First-principles data

[HSE06 with independent particles, at long wavelengths] triclinic F5 Mo1 N1 Tl3 [No. 1], wavelength: 193: long-wave refractive index by independent particles on HSE06's bands = 1.93, long-wave birefringence by independent particles on HSE06's bands = 0.204